We ran HSE06 on Cd3 Hg1 Te4 (Pmm2) and found that its unit cell volume is 282.7 Å³ and its number of formula units Z is 1. When C1 Si5 (P31m) is calculated with PET-OMat-S (machine-learned potential), the unit-cell volume is 197.7 Å³ and the number of formula units Z is 2. We ran PET-MAD-S 1.6 (machine-learned potential) on Ge1 Li8 O8 Si1 (Amm2) and found that its unit cell volume is 330.6 Å³, its number of formula units Z is 2 and its volume per atom is 9.184 Å³. We ran PBEsol on Co5 Fe3 (Amm2) and found that its unit cell volume is 171.3 Å³ and its number of formula units Z is 2. We ran PBEsol on Al1 Ca2 Pt2 (C2/c) and found that its volume of the conventional unit cell is 417.8 Å³ and its number of formula units Z is 4. We ran PET-OMat-S (machine-learned potential) on Hf2 O8 Ti1 Zr1 (C222) and found that its unit cell volume is 327.7 Å³ and its number of atoms in the cell is 24. We ran r2SCAN on Ge5 O32 Zr11 (P-4) and found that its volume of the conventional unit cell is 522.7 Å³, its number of formula units Z is 1 and its volume per atom is 10.89 Å³. We ran HSE06 on Cd1 F6 Hf1 (Fm-3m) and found that its volume of the conventional unit cell (Z = 4) is 604.2 Å³ and its volume per atom is 18.88 Å³. When Rb3 Sc1 Se6 Y2 (C2/m) is calculated with r2SCAN, the volume of the unit cell (Z = 2) is 712.3 Å³. We ran MACE-MPA-0 (machine-learned potential) on Au2 Ca2 Pb1 (P4/mbm) and found that its conventional cell volume (Z = 2) is 256.8 Å³. When Ca4Sn3GeN8 (R-3m) is calculated with r2SCAN, the volume of the unit cell (hexagonal axes) is 606.7 Å³ and the number of atoms in the cell is 48. When Bi1 Co13 La6 (I4/mcm) is calculated with r2SCAN, the conventional cell volume (80 atoms) is 1533 Å³. We ran r2SCAN on B1 O4 Sb1 (F-43m) (remark: doubtful: two programs disagree under PBEsol) and found that its unit cell volume is 435.3 Å³ and its number of atoms in the cell is 24. We ran PBEsol on Co3 Cu1 (P4/mmm) and found that its unit cell volume is 42.48 Å³, its number of atoms in the cell is 4 and its volume per atom is 10.62 Å³. When Ba3 Bi1 Ca3 Ga1 O2 (P-4m2) is calculated with revPBE+D3(BJ), the unit cell volume (Z = 1) is 272.9 Å³ and the volume per atom is 27.29 Å³. We ran PET-OMAD-S+D3(BJ) (machine-learned potential) on Al1 In4 P2 Sb3 (R3m) and found that its volume of the conventional unit cell (hexagonal axes) is 856.7 Å³ and its number of atoms in the cell is 30. We ran r²SCAN+U on Cl1 Cu3 O8 Se2 Y1 (Pmmn) and found that its unit cell volume (30 atoms) is 417.3 Å³ and its volume per atom is 13.91 Å³. We ran r2SCAN on Mo1 N1 Si1 W1 (Pmm2) and found that its conventional cell volume is 51.08 Å³, its number of formula units Z is 1 and its volume per atom is 12.77 Å³. We ran r2SCAN on Rh2 Sn1 Sr1 (P6<sub>3</sub>/mmc) and found that its unit cell volume is 183.2 Å³ and its number of formula units Z is 2. We ran r2SCAN on Ge1 Li2 Ni1 (R-3m) and found that its volume of the conventional unit cell (hexagonal axes) is 299.0 Å³ and its number of atoms in the cell is 24. When ordered GaSb<sub>0.5</sub>P<sub>0.5</sub> (P-4m2) is calculated with r2SCAN, the unit cell volume (4 atoms) is 97.16 Å³ and the volume per atom is 24.29 Å³. We ran PBEsol on Sc2BiTe (Pbcm) and found that its volume of the conventional unit cell (16 atoms) is 412.0 Å³ and its volume per atom is 25.75 Å³. When HfTiN2 (P4/mmm) is calculated with PBEsol, the cell volume is 41.78 Å³ and the number of atoms in the cell is 4. We ran r²SCAN+D3 on F5 H2 N1 (Cm) and found that its volume of the unit cell (Z = 2) is 213.8 Å³.